First-principles data

Within HSE06 hybrid DFT, the vacancy–Be complex (V_Al–Be_Al) in zinc-blende AlAs (remark: the host may rearrange around Be_Al–v_Al(0); Be_Al–v_Al can rearrange into a lower defect; v_Al(+1) can rearrange into a lower defect; v_Al can rearrange into a lower defect) is found to have a complex binding energy for p-type limit, EF = Ev (positive = bound) of 1.08 eV.
The P–Ge complex (P_Si–Ge_Si) in c-Si was studied in r2SCAN meta-GGA, where its complex binding energy for Ge_Si× + P_Si• → (Ge_Si–P_Si)• (positive = bound) equals -0.01 eV.
Within HSE06 hybrid DFT, the Si–F complex (Si_Zn–F_O) in B4 ZnO is found to have a complex binding energy for F_O• + Si_Zn•• → (F_O–Si_Zn)••• (positive = bound) of -1.40 eV.
Within r2SCAN meta-GGA, the S–S complex (S_O–S_O) in monoclinic Ga2O3 is found to have a complex binding energy for S_O× + S_O•• → (S_O–S_O)•• (positive = bound) of 1.16 eV and a complex binding energy for S_O× + S_O× → (S_O–S_O)× (positive = bound) of -0.05 eV.
Within HSE06 hybrid DFT, N on C's site next to interstitial H in 4H-SiC (P63mc) is found to have a complex binding energy for N_C• + H_i• → (N_C–H_i)•• (positive = bound) of -0.44 eV and a complex binding energy for N_C• + H_i′ → (N_C–H_i)× (positive = bound) of 0.74 eV.
The vacancy–Hf complex (V_La–Hf_Al) in rhombohedral perovskite AlLaO3 was studied in r2SCAN meta-GGA, where its complex binding energy for Hf_Al• + V_La′′′ → (Hf_Al–V_La)′′ (positive = bound) equals 0.78 eV.
Within PBE0, the vacancy–N complex (V_Sc–N_O) in cubic Sc2O3 (No. 206) is found to have a complex binding energy for N_O•••• + V_Sc× → (N_O–V_Sc)•••• (positive = bound) of 5.01 eV, a complex binding energy for N_O•• + V_Sc× → (N_O–V_Sc)•• (positive = bound) of 5.40 eV, a complex binding energy for N_O• + V_Sc× → (N_O–V_Sc)• (positive = bound) of 4.98 eV, a complex binding energy for N_O× + V_Sc× → (N_O–V_Sc)× (positive = bound) of 4.38 eV, a complex binding energy for N_O× + V_Sc′′′ → (N_O–V_Sc)′′′ (positive = bound) of 0.17 eV and a complex binding energy for N_O′ + V_Sc′′′ → (N_O–V_Sc)′′′′ (positive = bound) of -1.44 eV.
The Si–O complex (Si_As–O_As) in zinc-blende GaAs (No. 216) was studied in HSE06 hybrid DFT (remark: the host may rearrange around O_As–Si_As(-2); the host may rearrange around O_As(-1)), where its complex binding energy for n-type limit, EF = Ec (positive = bound) equals -0.11 eV.